Simulation summary

Compound & Symmetry & Case & Functional & Remark & Result \\
\hline
Rb3ZnBr5 & Pnma & - & r²SCAN+rVV10 & - & electron effective mass me* along the b direction 0.35 m₀; effective electron mass in the c direction 0.40 m₀; electron mass parallel to the a-axis 0.41 m₀ \\
Ca5Rh2Ag2 & Cmce & - & r²SCAN & - & width of the energy range where the principal components of Re ε differ in sign 0.00 eV; mean ε2 over 800–2500 nm (interband only, no Drude term) 36 \\
Y2TeS & P63/mmc & - & PBEsol & - & near-Fermi-level density of states (DOS, window half-width ≈ 0.2 eV) 0.264 states/eV per atom; GH 47.62 GPa; polycrystalline Young's modulus (Hill) 120.2 GPa; single-crystal elastic constant C11 125.7 GPa; single-crystal elastic constant C12 52.99 GPa; single-crystal elastic constant C13 65.98 GPa \\
K2MnFeC6N6 & Fm-3m & - & SevenNet-0 (machine-learned potential) & - & formation enthalpy -0.21 eV per atom \\
Be2SnGeAs4 & I-4 & - & r²SCAN & - & αh 0.116; h⁺ polaron binding energy 3.8 meV; hole polaron effective mass 0.27 m₀; mean LO phonon frequency ωLO 33 meV \\
Zr3Mn2Fe & P4/mmm & - & r²SCAN & - & resistivity–mean free path product along the worst axis 14.8 ×10⁻¹⁶ Ω m²; spin polarization of the current 13 % \\
RbSr2LaBr8 & P2/m & - & r²SCAN+rVV10 & - & volume per atom 38.6 Å^3/atom \\
SmEr3S6 & P21/m & (30-1) surface, ending in S over 2 S, S and 2 S, from the bulk band edges & r²SCAN & 4f levels left out & E_vac − E_VBM 6.40 eV \\
TiMoGa6 & P4/mmm & - & r²SCAN & - & D(EF) 0.38 per eV per atom \\
Lu2MgWO6 & P1 & - & r²SCAN+U & - & volume per atom 11.8 Å^3/atom \\
Li3Mg5PbBi3 & R3m & - & r²SCAN shifted to the HSE06 gap+SOC & - & ordinary index no at 589 nm (E ⊥ c) 3.91; refractive index for 589 nm light polarised parallel to the c-axis 3.92 \\
lanthanum vanadate & P4/nbm & conduction-band electrons & HSE06+SOC & - & Seebeck coefficient S at T = 900 K and doping concentration 1e+18 cm⁻³ -716 μV/K; Seebeck coefficient S at T = 900 K and doping concentration 1e+19 cm⁻³ -518 μV/K; Seebeck coefficient S at T = 900 K and doping concentration 1e+20 cm⁻³ -326 μV/K; Seebeck coefficient S at T = 900 K and doping concentration 1e+21 cm⁻³ -164 μV/K \\
antimony sulfide & C2/m & evaluated at temperature T = 300 K & r²SCAN+rVV10 & - & median speed of the phonons responsible for heat conduction along the easiest heat-flow direction 1.9 km/s; median lifetime of heat-carrying phonons along the direction of highest thermal conductivity 6.0 ps \\
CdZnGeSe4 & I-4 & under uniaxial strain of +1.2% in the [100] direction & PBEsol & doubtful & ⟨ε∞⟩ 8.686; isotropically averaged refractive index n(λ → ∞) 2.947 \\
SrOsO3 & C2/m & (0 0 1) face, 4.1 Å slab & r²SCAN+rVV10 & - & E_vac − E_VBM 4.03 eV \\
C10H16Cl2N4O8 & P-1 & - & r²SCAN+rVV10 & - & E_above_hull 593 meV/atom; cohesive energy per atom 4.15 eV per atom; volumetric mass density 1.77 g/cc \\
TiMnO3 & R3c & -2.4% biaxial strain in the (0001) plane & MACE-MPA-0 (machine-learned potential) & - & elastic strain energy 13.69 meV/atom; average of the two in-plane principal stresses (tension taken as positive) -8.004 GPa \\
HoAl3Cl12 & P3112 & - & r²SCAN+rVV10 & - & shortest Al–Cl distance 2.09 Å; shortest Ho–Cl distance 2.71 Å \\
MnNi2Al & P4/mmm & - & PET-OMat-S (machine-learned potential) & - & volume per atom 12.1 Å^3/atom \\
TaPd2Au6 & C2/m & - & r²SCAN & - & mean Bader atomic volume of tantalum 12.8 Å^3; mean Bader atomic volume of palladium 15.7 Å^3; mean Bader atomic volume of gold 17.9 Å^3 \\
Ge6Se5Te & C2/m & - & r²SCAN & - & d_min(Ge–first shell) 2.617 Å; first-shell Ge bond distance (max.) 3.169 Å \\
Fe13Ge3 & Pm-3m & - & PBEsol & - & near-Fermi-level density of states (DOS, window half-width ≈ 0.4 eV) 0.976 states/eV per atom; spin polarization P close to the Fermi level -1.20 %; largest atomic spin magnetic moment 2.478 Bohr magnetons \\
LiZnBeAlO4 & I-4 & - & HSE06 & - & computed smallest direct gap 5.76 eV \\
HfTaTi2O8 & C2/m & +3% biaxial strain in the (001) plane & HSE06 & - & magnetization M 0.08 μ_B/atom \\